Calculated properties

We ran DFT-PBE on K2HgSnSe4 (I-42m) and found that its total magnetic moment per formula unit is 0.00 Bohr magnetons.
When NbCoNiIn (F-43m, #216) is calculated with DFT-r2SCAN, the net moment is 0.00 μB/formula unit.
We ran MS1 on CrTi2SiC4 (P3m1, #156) (remark: another spin order may be lower) and found that its net magnetic moment is 2.0 μB/formula unit.
We ran DFT-r2SCAN on C15 SrPt2 and found that its total magnetic moment per formula unit is 0.00 μB.
When MnFe2PdNi2 (P4mm) is calculated with DFT-HSE06 (remark: doubtful: it relaxed to a cell whose proportions differ from the given one's by over 8%; another spin order may be lower), the magnetic moment is 13.18 μB/formula unit.
We ran r2SCAN+U+rVV10 on Cs3CoCl7 (P21/c, #14) and found that its total magnetic moment per formula unit is 1.00 μB.
We ran DFT-r2SCAN on CaNiSn2 (Cmcm, #63) and found that its net magnetic moment is 0.00 μB/formula unit.
When MnCo5Ga4 (P4/mmm) is calculated with DFT-r2SCAN, the total magnetic moment per formula unit is 4.8 μB.
When KNaBi2 (P21/c) is calculated with r2SCAN+rVV10, the net magnetic moment is 0.00 μB/formula unit.
When Sr3Fe2O4Cl2 (I4/mmm, #139) is calculated with DFT-r2SCAN (remark: other calculations of this phase find no net moment), the total moment μ_tot is 7.63 μB per formula unit.
When BeGeN2 (P21, #4) is calculated with DFT-HSE06, the total spin moment per formula unit is 0.00 μB.
When NiGaO(AsO4) (C2/c, #15) is calculated with DFT-HSE06, the total spin moment per formula unit is 0.00 μB.